Y2Te3 (P2_1/m) / r2SCAN+SOC / valence spin splitting: 0.00 meV / valence spin splitting coefficient α: 0.00 eV Å / conduction spin splitting: 0.00 meV / conduction spin splitting coefficient α: 0.00 eV Å
ReSi on Si(110), with segregated Zr / r2SCAN / interface energy: 0.82 J/m²